Computed values

Crystal & Symmetry & Functional & Remark & Result & measured \\
\hline
Pb$_{15}$TiO$_{17}$ (lead titanium oxide) & Pmm2 & r²SCAN+rVV10 & - & DOS effective mass m*$_{DOS}$ (holes) 2.7 m₀; N$_{v}$ at 300 K 1.1e+20 per cm³; energy separation ΔE to the next valence band 0.01 eV & - \\
Fd-3m Ag2MoO4(110) on Pnma CaSc2O4(001) & - & r²SCAN+rVV10 with HSE06 band edges & - & valence-band offset (film minus the substrate) 0.0203 eV; conduction-band offset (film minus the substrate) -1.68 eV & - \\
MgAl$_{2}$GeN$_{4}$ & Cmmm & HSEsol & - & calculated VBM–CBM gap 4.41 eV & - \\
V$_{5}$Al$_{2}$C$_{3}$ (vanadium aluminum carbide) & R-3m & r2SCAN & - & 3d orbital population per V atom (occupied states) 3.9; centroid of the occupied V 3d PDOS (E$_{F}$ = 0) -2.90 eV; 3p orbital population per Al atom (occupied states) 2.3; centroid of the occupied Al 3p PDOS (E$_{F}$ = 0) -3.50 eV; 2p orbital population per C atom (occupied states) 3.3; centroid of the occupied C 2p PDOS (E$_{F}$ = 0) -4.74 eV & - \\
CdCl2-type NiCl$_{2}$ & - & revPBE+D3 & D3 may have made this false & heat of formation -0.72 eV atom⁻¹ & formation enthalpy -305.5 kJ/mol (CdCl2 type) \\
Sc-Ta-Co compound Sc$_{5}$TaCo$_{6}$ & Immm & r2SCAN & - & slope of ln(magnetic moment) vs. ln(volume) 1.78; K 120 GPa & - \\
Au-Ga compound AuGa & Pnma & r2SCAN & - & average linear thermal expansion coefficient at 300 K 18.5 ×10⁻⁶ K⁻¹; electronic part of the thermal expansion 0.1 ×10⁻⁶ K⁻¹; average Gruneisen parameter at 300 K 2.38; thermal pressure coefficient γ$_{V}$ at 300 K 5.4 MPa/K; zero-point volume expansion 0.42 % of volume & - \\
LiC$_{5}$H$_{3}$O$_{2}$N$_{4}$·2H$_{2}$O & P1 & r²SCAN + SOC & - & magnitude of the valence-band spin splitting 0.00 meV; spin splitting Δ$_{CB}$ 0.00 meV & - \\